| formula | space group | theory | result | measured |
|---|---|---|---|---|
| Na3Ce2ScS6 | C2/m | r²SCAN shifted to the HSE06 gap | n∞ 2.10; optical permittivity ε_opt 4.39; refractive index n (λ = 589 nm) 2.17; Δn (long-wavelength limit) 0.122; birefringence Δn at 589 nm 0.146; V-number 18 | - |
| FrFe2Cl6 | C2 | r²SCAN+U+rVV10 shifted to the HSE06 gap | n∞ 1.74; optical permittivity ε_opt 3.02; refractive index n (λ = 589 nm) 1.80; Δn (long-wavelength limit) 0.030; birefringence Δn at 589 nm 0.052; direct-transition absorption onset at α = 1 × 10⁴ cm⁻¹ 2.59 eV | - |
| BaSn2O3 | Pnn2 | r²SCAN shifted to the HSE06 gap | n∞ 2.29; optical permittivity ε_opt 5.23; refractive index n (λ = 589 nm) 2.78; Δn (long-wavelength limit) 0.132; birefringence Δn at 589 nm 0.559; direct-transition absorption onset at α = 1 × 10⁴ cm⁻¹ 2.05 eV | - |
| K2RhCl2F4 | I4/mmm | r²SCAN shifted to the HSE06 gap | n∞ 1.71; optical permittivity ε_opt 2.92; refractive index n (λ = 589 nm) 1.77; Δn (long-wavelength limit) 0.169; birefringence Δn at 589 nm 0.192; direct-transition absorption onset at α = 1 × 10⁴ cm⁻¹ 2.32 eV | - |
| potassium thioarsenite | P2_13 | r²SCAN+rVV10 shifted to the HSE06 gap | n∞ 1.98; optical permittivity ε_opt 3.90; refractive index n (λ = 589 nm) 2.06; V-number 15; direct-transition absorption onset at α = 1 × 10⁴ cm⁻¹ 3.60 eV; computed absorption onset energy minus bandgap 0.02 eV | - |
| Li3AgPu2S6 | C2/m | r²SCAN shifted to the HSE06 gap | n∞ 2.89; optical permittivity ε_opt 8.33; refractive index n (λ = 589 nm) 2.51; Δn (long-wavelength limit) 0.489; birefringence Δn at 589 nm 0.360; direct-transition absorption onset at α = 1 × 10⁴ cm⁻¹ 1.35 eV | - |
| C18H30Cl2O2P2PtS2 | P-1 | r²SCAN+rVV10 shifted to the HSE06 gap | n∞ 1.82; optical permittivity ε_opt 3.32; refractive index n (λ = 589 nm) 1.87; Δn (long-wavelength limit) 0.200; birefringence Δn at 589 nm 0.242; V-number 22 | - |
| InBO2 | P4_1 | r²SCAN shifted to the HSE06 gap | n∞ 2.27; optical permittivity ε_opt 5.16; refractive index n (λ = 589 nm) 2.64; Δn (long-wavelength limit) 0.290; birefringence Δn at 589 nm 0.617; direct-transition absorption onset at α = 1 × 10⁴ cm⁻¹ 2.14 eV | - |
| CrNb2O6 | C2/m | r²SCAN+U shifted to the HSE06 gap | n∞ 2.26; optical permittivity ε_opt 5.12; refractive index n (λ = 589 nm) 2.50; Δn (long-wavelength limit) 0.327; birefringence Δn at 589 nm 0.676; direct-transition absorption onset at α = 1 × 10⁴ cm⁻¹ 2.40 eV | - |
| Ga2S3 | I41md | r²SCAN+rVV10 shifted to the HSE06 gap | n∞ 2.22; optical permittivity ε_opt 4.92; refractive index n (λ = 589 nm) 2.30; Δn (long-wavelength limit) 0.013; birefringence Δn at 589 nm 0.010; V-number 20 | Ga2S3 (β, monoclinic, Cc): size of the birefringence 0.0239 (single crystal); Ga2S3 (γ, F-43m): electronic permittivity 5.8 (298 K, infrared reflectivity) |
| Cs2(N3)Cl | P4/mbm | r²SCAN+rVV10 shifted to the HSE06 gap | n∞ 1.73; optical permittivity ε_opt 2.98; refractive index n (λ = 589 nm) 1.76; Δn (long-wavelength limit) 0.178; birefringence Δn at 589 nm 0.198; V-number 35 | - |
| CsK2Mg3H9 | R-3m | r²SCAN shifted to the HSE06 gap | n∞ 1.75; optical permittivity ε_opt 3.07; refractive index n (λ = 589 nm) 1.80; Δn (long-wavelength limit) 0.002; birefringence Δn at 589 nm 0.004; V-number 24 | - |